Calculated properties

* AgScO2 (P2/c), wavelength: 193: HSE06 with independent particles absorption coefficient at 193 nm on HSE06's bands 60.82 per μm, electronic permittivity by independent particles on HSE06's bands 4.57, Abbe number on HSE06's bands 19.7